First-principles data

formula & space group & theory & mean distance from S to its 2 nearest neighbours [Å] & mean distance from Se to its 2 nearest neighbours [Å] \\
\hline
Cs4Cd2SeS3 & Cm, monoclinic & HSE06 & 2.585 & 2.702 \\